| crystal | space group | functional | remark | result |
|---|---|---|---|---|
| Pb3ZnSTe3 | No. 160 | r²SCAN | - | elastic constant C44 0.07 GPa |
| Ag2CuBr4 | I-42m | r²SCAN+rVV10 | - | volume 26.3 Å³ per atom |
| MnCoPt2 | No. 123 | r²SCAN | - | reflectance (450 nm) 63 %; reflectance (550 nm) 62 %; reflectance (633 nm) 60 %; reflectance (650 nm) 60 % |
| ordered Hf0.5Ti2.5In2 | No. 123 | r²SCAN | metallic, and in good metals electrons carry most of the heat | bulk over shear modulus 1.61; longitudinal sound speed 4.96 km/s; transverse sound speed 2.89 km/s; mean sound speed 3.21 km/s; Debye temperature 355 K; minimum lattice thermal conductivity 0.83 W/(m K) |